DFT results

Ca$_2$CdO$_3$ [Immm, No. 71] by SevenNet-l3i5 (machine-learned potential) => cell volume 177.6 Å³, number of atoms in the cell 12
InB$_4$P$_3$As$_2$ [Imm2, No. 44] by r2SCAN+D4 => volume of the conventional unit cell (Z = 2) 292.2 Å³
t-hafnium oxide by LDA => unit cell volume 63.41 Å³, number of atoms in the cell 6, volume per atom 10.57 Å³
In$_3$PSb$_2$ [P3m1, No. 156] by r²SCAN => cell volume 191.7 Å³, number of formula units Z 1
lutetium sulfide [C2/c, No. 15] by optB88-vdW => volume of the unit cell (20 atoms) 472.5 Å³
CoIn$_2$TiO$_6$ [R3, No. 146] by CHGNet 0.3.0 (machine-learned potential) => unit cell volume (hexagonal axes) 356.8 Å³, number of atoms in the cell 30
Al2Cl2IBr3 [P1] by rVV10 => unit cell volume 222.3 Å³, number of formula units Z 1
ordered Sc$_{0.75}$In$_{0.25}$N [Pm$\bar{3}$m, No. 221] by LDA => unit cell volume (8 atoms) 90.70 Å³
Sb3GaSe2S2Te2 [Cm] by rev-vdW-DF2 => unit cell volume (20 atoms) 542.9 Å³
MnCoB [Pmma, No. 51] by r²SCAN => unit-cell volume 166.9 Å³, number of atoms in the cell 18
KLiMnO2 [C2/m] by r2SCAN+U => unit cell volume (Z = 4) 268.2 Å³
InGaN$_2$ [P3m1, No. 156] by r²SCAN => unit cell volume 54.00 Å³, number of formula units Z 1
TaSe2 [C2/m] by optB88-vdW => conventional cell volume 411.4 Å³, number of atoms in the cell 18
K2SnTe5 [I4/mcm] by r²SCAN => volume of the unit cell (Z = 4) 1335 Å³
BeHg3Se3Te [Amm2] by r²SCAN => unit cell volume 442.0 Å³, number of atoms in the cell 16
Mg6Cu2AuBi3 [Immm] by HSE06 => cell volume V (Z = 2) 536.1 Å³
Y2Sc3In2N7 [R3m] by PET-OMat-S (machine-learned potential) => unit-cell volume (hexagonal axes, 42 atoms) 539.5 Å³
CuAg$_3$Si$_2$S$_2$Se$_4$ [P1, No. 1] by GGA-PBEsol => cell volume V (12 atoms) 258.9 Å³, volume per atom 21.58 Å³
Ruddlesden-Popper Sr2SnO4 [I4/mmm] by WC => unit cell volume 210.6 Å³, number of atoms in the cell 14
YRu [P6$_3$/mmc, No. 194] by r²SCAN => cell volume V (Z = 2) 91.80 Å³, volume per atom 22.95 Å³
pyrite-type tin dioxide by MACE-MPA-0 (machine-learned potential) => unit-cell volume 137.2 Å³, number of atoms in the cell 12
ZnGaF$_5$ [Immm, No. 71] by HSE06 => cell volume V 178.0 Å³, number of atoms in the cell 14, volume per atom 12.72 Å³
Sr$_2$Pd$_{21}$As$_6$ [Fm$\bar{3}$m, No. 225] by r²SCAN => unit cell volume (116 atoms) 1938 Å³, volume per atom 16.71 Å³
ordered Ba$_{0.5}$Sr$_{0.5}$Bi$_2$O$_6$ [P2/m, No. 10] by MACE-MPA-0 (machine-learned potential) => unit-cell volume 318.8 Å³, number of atoms in the cell 18, volume per atom 17.71 Å³